With r2SCAN, we obtain for the strontium copper silicide SrCu₃Si₂ (P6₃/mmc, No. 194) a unit cell volume (12 atoms) of 202.4 Å³.